[DFT-r2SCAN] beta-Si3N4 in P63/m, #176, Mg_Si-Mg_Si complex (remark: the host may rearrange around Mg_Si–Mg_Si(0)): E_bind for Mg_Si (q = 0) + Mg_Si (q = 0) → (Mg_Si–Mg_Si) (q = 0) (positive means attraction) = 0.83 eV
[DFT-HSE06] ZrHfO4 in Pc, #7, Al_Zr-Si_Hf complex, modeled as an ordered alloy (remark: the host may rearrange around Al_Zr–Si_Hf(+2); the host may rearrange around Al_Zr(+1)): E_bind for Al_Zr (q = +1) + Si_Hf (q = +1) → (Al_Zr–Si_Hf) (q = +2) (positive means attraction) = 0.77 eV
[PBE0] ZnGaInO4 in P2/m, #10, Mg_Zn-F_i complex, modeled as an ordered alloy (remark: Mg_Zn–F_i(+1) can rearrange into a lower defect; Mg_Zn–F_i can rearrange into a lower defect; the host may rearrange around Mg_Zn–F_i(+1); F_i(+1) can rearrange into a lower defect; F_i can rearrange into a lower defect): E_bind for Mg_Zn (q = 0) + F_i (q = +1) → (Mg_Zn–F_i) (q = +1) (positive means attraction) = 0.30 eV
[PBE0] ferroelectric orthorhombic HfO2, Si_Hf-Y_Hf complex (remark: the host may rearrange around Si_Hf–Y_Hf(+1)): E_bind for Si_Hf (q = +1) + Y_Hf (q = 0) → (Si_Hf–Y_Hf) (q = +1) (positive means attraction) = 0.50 eV
[PBE0] rhombohedral perovskite AlLaO3, V_Al-H_i complex (remark: the host may rearrange around v_Al–H_i(0); the host may rearrange around v_Al(-1); a level of v_Al–H_i may be missing): E_bind for V_Al (q = -1) + H_i (q = +1) → (V_Al–H_i) (q = 0) (positive means attraction) = 2.11 eV
[DFT-HSE06] Ge, Si_Ge-F_i complex: E_bind for Si_Ge (q = 0) + F_i (q = +1) → (Si_Ge–F_i) (q = +1) (positive means attraction) = 0.39 eV, E_bind for Si_Ge (q = 0) + F_i (q = -1) → (Si_Ge–F_i) (q = -1) (positive means attraction) = 0.32 eV
[DFT-HSE06] h-BN, C_N-C_N complex: E_bind for C_N (q = 0) + C_N (q = +1) → (C_N–C_N) (q = +1) (positive means attraction) = 0.11 eV, E_bind for C_N (q = 0) + C_N (q = 0) → (C_N–C_N) (q = 0) (positive means attraction) = -0.15 eV, E_bind for C_N (q = -1) + C_N (q = 0) → (C_N–C_N) (q = -1) (positive means attraction) = 0.16 eV, E_bind for C_N (q = -1) + C_N (q = -1) → (C_N–C_N) (q = -2) (positive means attraction) = -1.23 eV
[DFT-HSE06] rutile (TiO2), Al_Ti-Ga_Ti complex (remark: sensitive to the host's soft mode): E_bind for Al_Ti (q = +1) + Ga_Ti (q = -1) → (Al_Ti–Ga_Ti) (q = 0) (positive means attraction) = 0.49 eV, E_bind for Al_Ti (q = -1) + Ga_Ti (q = -1) → (Al_Ti–Ga_Ti) (q = -2) (positive means attraction) = 0.13 eV